PET-OMat-S (machine-learned potential) gives tetragonal strontium zirconium oxide (I4/mcm) a unit-cell volume of 283.9 Å³ and a number of formula units Z of 4.

MS1 predicts that Al2Cd2O5 (Ima2) has a unit cell volume of 405.5 Å³ and a number of formula units Z of 4.

r2SCAN+rVV10 gives Ti4BaSe8 (R-3m) a conventional cell volume (hexagonal axes) of 1054 Å³ and a number of atoms in the cell of 39.

r2SCANh gives Mn6CdLi7S7Br7 (P3) a unit-cell volume of 659.7 Å³, a number of atoms in the cell of 28 and a volume per atom of 23.56 Å³.

PET-OMAD-S (machine-learned potential) gives Al3Y4N7 (R3m) a conventional cell volume (hexagonal axes, 42 atoms) of 490.8 Å³ and a volume per atom of 11.69 Å³.

DFT-LDA gives Ge2Ga2Se5 (P-3m1) a unit cell volume of 188.5 Å³ and a number of formula units Z of 1.

PET-OMAD-S (machine-learned potential) gives BaF2 (P-62m) a unit cell volume (9 atoms) of 156.8 Å³.

HSE predicts that orthorhombic perovskite lanthanum gallium oxide has a volume of the conventional unit cell of 235.9 Å³, a number of atoms in the cell of 20 and a volume per atom of 11.80 Å³.

HSE gives Ca2PdAu3In2 (P3m1) a volume of the unit cell (8 atoms) of 176.4 Å³.

GGA-PBE gives InGa2AlSb4 (Cm) a cell volume of 503.0 Å³, a number of formula units Z of 2 and a volume per atom of 31.44 Å³.

MS2 gives B1 sodium hydride a cell volume of 108.4 Å³ and a number of atoms in the cell of 8.

r²SCAN gives Na2TaNbS4 (Pmma) a cell volume V of 284.3 Å³, a number of formula units Z of 2 and a volume per atom of 17.77 Å³.

PET-OMAD-S (machine-learned potential) predicts that Cd4SSe3 (Cm) has a unit cell volume of 436.3 Å³ and a number of formula units Z of 2.

HSEsol+SOC gives Ga4AuAgLa2 (Amm2) a volume of the unit cell of 327.1 Å³ and a number of atoms in the cell of 16.

r²SCAN gives NaBeB3O6 (C2221) a volume of the conventional unit cell of 484.4 Å³ and a number of formula units Z of 4.

r²SCAN predicts that GdTbAg2Se4 (Cmm2) has a unit cell volume (16 atoms) of 398.9 Å³.

GGA-PBEsol predicts that Lu2BiAsO8 (C2) has a volume of the conventional unit cell (Z = 2) of 287.3 Å³.

Tersoff (force field) gives Si3Ge (P-4m2) a unit-cell volume of 82.56 Å³ and a number of atoms in the cell of 4.

MS2 gives Al6AsP5 (R3) a volume of the unit cell (hexagonal axes) of 752.8 Å³ and a number of formula units Z of 3.

PET-OMat-S (machine-learned potential) gives CuAuPt4Co2 (P4mm) a unit cell volume (Z = 1) of 115.1 Å³.

r²SCAN predicts that In2GaAlN4 (Pm) has a volume of the conventional unit cell of 105.7 Å³ and a number of formula units Z of 1.

r²SCAN gives Ti3Nb (I4/mmm) a volume of the unit cell (Z = 2) of 140.6 Å³.

r2SCAN+rVV10 predicts that C12H15ClO3 (P21) has a conventional cell volume (62 atoms) of 519.6 Å³ and a volume per atom of 8.380 Å³.

SevenNet-0 (machine-learned potential) predicts that MgSnO2 (P3m1) has a cell volume V (12 atoms) of 195.2 Å³.